DFT results

Formula & Symmetry & Functional & Unit cell volume (40 atoms) [Å³] \\
\hline
La8MoO24Sc7 & P-1 & HSE & 530.0 \\